Simulation summary

| Crystal | Space group | System | Theory | Result |
|---|---|---|---|---|
| Ba3Sr2Ca4 | #12 | - | r2SCAN | energy above the hull (EAH) 16 meV/atom; cohesive energy E_c 2.00 eV atom⁻¹; total density of states (TDOS) at E_F 0.84 per eV per atom; Sommerfeld parameter γ from the bare DOS at E_F 17.91 mJ/(mol K²); mass density 2.57 g cm⁻³ |
| Mn5Al | #164 | - | r2SCAN, harmonic | r2SCAN first phonon gap ω_top/ω_bottom (no gap = 1) 1.19; zero-point energy (ZPE) calculated with r2SCAN 33.3 meV/atom; vib. entropy (298 K, r2SCAN) 189.6 J/(mol K) |
| Sc6FeRh5 | Immm | - | r2SCAN | energy above the hull (EAH) 47 meV/atom; cohesive energy E_c 5.54 eV atom⁻¹; total density of states (TDOS) at E_F 0.26 per eV per atom; Sommerfeld parameter γ from the bare DOS at E_F 7.3 mJ/(mol K²); mass density 7.13 g cm⁻³ |
| YPt2Ge | #62 | - | r2SCAN | energy above the hull (EAH) 0.0 meV/atom; cohesive energy E_c 5.94 eV atom⁻¹; total density of states (TDOS) at E_F 0.32 per eV per atom; Sommerfeld parameter γ from the bare DOS at E_F 3.04 mJ/(mol K²); mass density 12.57 g cm⁻³; formation enthalpy with spin-orbit coupling -1.071 eV atom⁻¹ |
| GdCu4In | #216 | - | r2SCAN | energy above the hull (EAH) 0.0 meV/atom; cohesive energy E_c 3.94 eV atom⁻¹; total density of states (TDOS) at E_F 0.02 per eV per atom; Sommerfeld parameter γ from the bare DOS at E_F 0.36 mJ/(mol K²); mass density 9.34 g cm⁻³ |
| La2PdGa12 | #125 | - | r2SCAN | energy above the hull (EAH) 7 meV/atom; cohesive energy E_c 3.57 eV atom⁻¹; total density of states (TDOS) at E_F 0.27 per eV per atom; Sommerfeld parameter γ from the bare DOS at E_F 9.6 mJ/(mol K²); mass density 6.91 g cm⁻³ |
| Cr3Fe | #166 | (0001)-oriented surface, t_film = 4.8 Å | PBEsol+DMFT | electronic specific heat coefficient C_el/T 33.156 mJ/(mol K²) |
| Ca4Au9Al13 | P-6m2 | - | r2SCAN | energy above the hull (EAH) 0.0 meV/atom; cohesive energy E_c 3.94 eV atom⁻¹; total density of states (TDOS) at E_F 0.34 per eV per atom; Sommerfeld parameter γ from the bare DOS at E_F 20.5 mJ/(mol K²); mass density 7.65 g cm⁻³; formation enthalpy with spin-orbit coupling -0.674 eV atom⁻¹ |
| VPt | P4/nmm | - | PBEsol+DMFT | electronic specific heat coefficient C_el/T 4.760 mJ/(mol K²) |
| Y2Zn2GeSi | #59 | - | r2SCAN | energy above the hull (EAH) 19 meV/atom; cohesive energy E_c 4.02 eV atom⁻¹; total density of states (TDOS) at E_F 0.44 per eV per atom; Sommerfeld parameter γ from the bare DOS at E_F 6.24 mJ/(mol K²); mass density 5.70 g cm⁻³ |
| Rb6CaI8 | R-3 | - | r2SCAN+rVV10 | constant-volume heat capacity at 50 K 272 J/(mol K); constant-volume heat capacity at 100 K 340 J/(mol K); constant-volume heat capacity at 200 K 364 J/(mol K); constant-volume heat capacity at 298 K 370 J/(mol K); constant-volume heat capacity at 600 K 374 J/(mol K); constant-volume heat capacity at 1000 K 374 J/(mol K) |
| Ti6Mn4FeRu | #139 | - | PBEsol+DMFT | electronic specific heat coefficient C_el/T 31.60 mJ/(mol K²) |